Formula & Symmetry & Functional & Result \\
\hline
orthorhombic Fe$_{2}$CrV & Cmm2 & DFT-r2SCAN & unit cell volume (8 atoms) 94.24 Å³ \\
Nb6CN2 & P-31m & DFT-PBEsol & unit cell volume 120.4 Å³; number of formula units Z 1 \\
rhombohedral Hg$_{2}$Ba$_{2}$As & R-3m & DFT-r2SCAN & unit cell volume (hexagonal axes, Z = 3) 516.0 Å³; volume per atom 34.40 Å³ \\
Cs2Ti3O6 & P-1 & DFT-r2SCAN & unit cell volume (Z = 2) 480.7 Å³; volume per atom 21.85 Å³ \\
hexagonal Ti$_{8}$Li$_{6}$KB$_{24}$ & P6/mmm & DFT-r2SCAN & unit cell volume (39 atoms) 392.7 Å³ \\
rhombohedral IrNaS$_{2}$ & R-3m & r2SCANh & unit cell volume (hexagonal axes, 12 atoms) 211.9 Å³ \\
cryolite-type YK$_{3}$F$_{6}$ & P2$_{1}$/c & r2SCAN+D3 & unit cell volume (Z = 2) 363.8 Å³ \\
orthorhombic Mo$_{3}$Y$_{2}$O$_{12}$ & Pba2 & r2SCANh & unit cell volume 1126 Å³; number of atoms in the cell 68 \\
tetragonal SnGa$_{2}$BeAs$_{4}$ & I-4 & DFT-r2SCAN & unit cell volume (16 atoms) 360.5 Å³ \\
rhombohedral ZrIn$_{2}$PbO$_{6}$ & R32 & TPSS & unit cell volume (hexagonal axes, 30 atoms) 411.1 Å³; volume per atom 13.70 Å³ \\
PrPd3Be2 & Pnma & DFT-r2SCAN & unit cell volume 380.2 Å³; number of formula units Z 4 \\
monoclinic Mo$_{6}$WNb$_{2}$ & C2/m & SevenNet-l3i5 (machine-learned potential) & unit cell volume 295.2 Å³; number of atoms in the cell 18 \\
cubic HgMg$_{3}$Te$_{4}$ & P-43m & TM & unit cell volume 268.0 Å³; number of formula units Z 1 \\
orthorhombic Th$_{3}$Co$_{2}$N$_{5}$ & Immm & r2SCAN+rVV10 & unit cell volume (20 atoms) 267.6 Å³; volume per atom 13.38 Å³ \\
wurtzite MgSe & P63mc & PET-MAD-S 1.6 (machine-learned potential) & unit cell volume 105.6 Å³; number of atoms in the cell 4; volume per atom 26.39 Å³ \\
orthorhombic GaLa$_{4}$N$_{5}$ & Cmc2$_{1}$ & r2SCAN+rVV10 & unit cell volume 691.2 Å³; number of formula units Z 4 \\
rhombohedral ZnSnB$_{2}$O$_{6}$ & R-3 & DFT-HSE06 & unit cell volume (hexagonal axes, Z = 3) 290.1 Å³ \\
SnHgS2 & P-3m1 & PET-MAD-S 1.6 (machine-learned potential) & unit cell volume (4 atoms) 107.9 Å³ \\
orthorhombic Ba$_{3}$SSe$_{2}$ & Immm & PBEsol+D3(BJ) & unit cell volume (12 atoms) 396.4 Å³ \\
rhombohedral Hf$_{4}$N$_{3}$ & R-3m & DFT-PBEsol & unit cell volume (hexagonal axes) 272.6 Å³; number of atoms in the cell 21 \\
orthorhombic Al$_{2}$SiCN$_{2}$ & Cmc2$_{1}$ & DFT-r2SCAN & unit cell volume (Z = 4) 249.8 Å³ \\
MgCdHg2Te4 & Pmm2 & SCAN+rVV10 & unit cell volume (8 atoms) 270.8 Å³ \\
LiTiTa3N5 & Cmcm & DFT-r2SCAN & unit cell volume (80 atoms) 792.0 Å³ \\
trigonal ScF$_{3}$ & P-3m1 & RPBE & unit cell volume 50.83 Å³; number of formula units Z 1 \\